At the r²SCAN+rVV10 level, monoclinic Sr₄BiAsI₂ (P2/m) shows a m*h,b of 0.31 mₑ, a hole mass along an axis tilted 11° from [101] of 3.5 mₑ and a hole mass along an axis tilted 12° from [101̄] of 14 mₑ. According to DFT-r2SCAN, trigonal NaCuGaF₆ (P3̄1c) has a basal-plane hole effective mass of 26 mₑ. According to r²SCAN+rVV10, orthorhombic GaH₂Cl₃ (Cmcm) has a m*h,b of 2.0 mₑ, a c-axis hole effective mass of 8.0 mₑ and an a-axis hole effective mass of 14 mₑ. According to r²SCAN+rVV10, tetragonal Ba₄In₂Te₂Se₅ (P4/mbm) has a basal-plane hole effective mass of 0.94 mₑ and a c-axis hole effective mass of 3.9 mₑ. At the r²SCAN+rVV10 level, K3Pm2DySe6 (C2/m) shows a m*h,b of 0.52 mₑ, an a-axis hole effective mass of 0.52 mₑ and a hole effective mass perpendicular to the ab plane of 2.8 mₑ. According to r²SCAN+U, Ba7Ca2Mn3V2O20 (R-3m) has a basal-plane hole effective mass of 1.9 mₑ. According to r²SCAN+rVV10, triclinic C₁₂H₁₀Cl₂N₂O₆ (P1̄) has a hole mass along an axis tilted 5° from [110] of 1.7 mₑ, a hole mass along an axis tilted 12° from [11̄1̄] of 9.9 mₑ and an effective mass of holes at 24° to the c-axis of 21 mₑ. At the r²SCAN+U level, monoclinic Ba₂CuMgMo₂F₁₄ (C2/c) shows a hole effective mass mh* at 19° from the (100) normal of 35 mₑ. According to r²SCAN+rVV10, BaAg2SiSe2S2 (Fmm2) has a m*h,b of 0.41 mₑ, an a-axis hole effective mass of 0.44 mₑ and a c-axis hole effective mass of 0.72 mₑ. According to r²SCAN+rVV10, trigonal RaPb₂Br₆ (P3̄1m) has a basal-plane hole effective mass of 4.5 mₑ and a c-axis hole effective mass of 1.4 mₑ. At the r²SCAN+U level, Co2FeV3(PO4)6 (P1) shows an effective mass of holes at 6° to the c-axis of 5.4 mₑ and an effective hole mass at 12 degrees from the direction perpendicular to the a–c plane of 29 mₑ. At the r²SCAN+rVV10 level, rhombohedral PmCuPBr (R3̄m) shows a basal-plane hole effective mass of 1.4 mₑ and a c-axis hole effective mass of 10 mₑ. According to r²SCAN+rVV10, orthorhombic HF (Cmcm) has an a-axis hole effective mass of 1.1 mₑ and a m*h,b of 4.3 mₑ. At the r²SCAN+rVV10 level, orthorhombic Bi₂Se₂S (Immm) shows a m*h,b of 0.083 mₑ, a c-axis hole effective mass of 0.55 mₑ and an a-axis hole effective mass of 0.99 mₑ. At the r²SCAN+U level, monoclinic Li₃Mn(PO₄)₂ (C2/c) shows a m*h,b of 2.2 mₑ, an effective mass of holes at 7° to the c-axis of 3.6 mₑ and a hole effective mass mh* at 7° from the (100) normal of 8.4 mₑ. According to DFT-r2SCAN, orthorhombic RbSiH₅ (Ima2) has a m*h,b of 1.2 mₑ, an a-axis hole effective mass of 1.3 mₑ and a c-axis hole effective mass of 1.5 mₑ. According to r²SCAN+U, monoclinic Na₃FeO₃ (Cc) has a m*h,b of 26 mₑ and an effective mass of holes at 7° to the c-axis of 32 mₑ. According to r²SCAN+U+rVV10, monoclinic NiF₃ (C2/m) has an effective mass of holes at 8° to the c-axis of 8.3 mₑ, a hole effective mass mh* at 8° from the (100) normal of 31 mₑ and a m*h,b of 44 mₑ. According to DFT-r2SCAN, hexagonal RaGeTeO₆ (P6̄c2) has a basal-plane hole effective mass of 2.9 mₑ and a c-axis hole effective mass of 1.6 mₑ. According to DFT-r2SCAN, monoclinic CsRb₃Mg₂Pb₂ (Pm) has a hole mass along an axis tilted 11° from [101̄] of 0.92 mₑ, a m*h,b of 2.3 mₑ and a hole mass along an axis tilted 12° from [101] of 4.8 mₑ. According to r²SCAN+U, rhombohedral Ba₃Mn₂IrO₉ (R3̄m) has a basal-plane hole effective mass of 14 mₑ and a c-axis hole effective mass of 3.1 mₑ. According to DFT-r2SCAN, tetragonal CsPO₂N₂H₄ (P4₃2₁2) has a basal-plane hole effective mass of 4.0 mₑ and a c-axis hole effective mass of 2.4 mₑ. At the r²SCAN+rVV10 level, orthorhombic Y₂OTe₂ (Ibam) shows a c-axis hole effective mass of 0.23 mₑ, a m*h,b of 0.46 mₑ and an a-axis hole effective mass of 0.65 mₑ. According to r²SCAN+U, Ca2AgNi2V3O12 (I41/acd) has a basal-plane hole effective mass of 19 mₑ and a c-axis hole effective mass of 28 mₑ. At the r²SCAN+rVV10 level, CmH2I (R-3m) shows a basal-plane hole effective mass of 0.62 mₑ and a c-axis hole effective mass of 15 mₑ. At the DFT-r2SCAN level, orthorhombic AgCrGeS₃ (Cmcm) shows a m*h,b of 1.1 mₑ, a c-axis hole effective mass of 1.5 mₑ and an a-axis hole effective mass of 2.8 mₑ. At the r²SCAN+rVV10 level, monoclinic Ba₄BiPBr₂ (P2/m) shows a m*h,b of 0.37 mₑ and a hole effective mass along [101] of 2.3 mₑ. At the r²SCAN+rVV10 level, C16H13N3O5S (P-1) shows a hole effective mass at 6° from the b axis of 31 mₑ. At the r²SCAN+rVV10 level, monoclinic RbAgI₄ (C2/m) shows a hole mass along an axis tilted 7° from [101] of 0.37 mₑ, a m*h,b of 2.0 mₑ and a hole mass along an axis tilted 16° from [101̄] of 2.6 mₑ. At the r²SCAN+rVV10 level, tetragonal Fr₄O₅Te (I4) shows a basal-plane hole effective mass of 31 mₑ. At the r²SCAN+rVV10 level, tetragonal Cs₂K₂OCl₂ (I4/mmm) shows a basal-plane hole effective mass of 1.3 mₑ. At the r²SCAN+rVV10 level, SrCaAg2Br6 (R3) shows a basal-plane hole effective mass of 1.5 mₑ and a c-axis hole effective mass of 0.97 mₑ.